Computed values

Tl2SeI2Br4 [I4/m, no. 87] / r²SCAN+rVV10 / quadrupole coupling size (I): 1063 MHz / highest NQR line (I): 319 MHz / field gradient Vzz (Br): 45.7 ×10²¹ V/m² / field gradient's asymmetry (Br): 0.09 / quadrupole coupling size (Br): 341 MHz / highest NQR line (Br): 171 MHz
Ca2Ir4GeP3 [P-4m2, no. 115] / r²SCAN / quadrupole coupling size (Ge): 43.8 MHz / highest NQR line (Ge): 7.31 MHz
Y5Co2Zn [I4/mcm, no. 140] / r²SCAN / quadrupole coupling size (Zn): 0.529 MHz / highest NQR line (Zn): 0.159 MHz
SrIr2Zn2 [I4/mmm, no. 139] / r²SCAN / quadrupole coupling size (Zn): 3.93 MHz / highest NQR line (Zn): 1.18 MHz